Formula  Symmetry  System  Theory  Result
4H-SiC  P63mc  defect pair of a vanadium-on-silicon substitution and an aluminum-on-silicon substitution  r2SCAN  lowest energy found relative to the nearest pair (charge 0, 4.36 Å apart) 0.25 eV
β-Ga2O3  C2/m  (Zn_{Ga} + Mg_{Ga}) complex  r2SCAN  lowest energy found relative to the nearest pair (charge -2, 4.47 Å apart) -0.11 eV
monoclinic ZrO2  -  (Ti_{Zr} + Mg_{Zr}) complex  r2SCAN  lowest energy found relative to the nearest pair (charge -2, 4.56 Å apart) 0.17 eV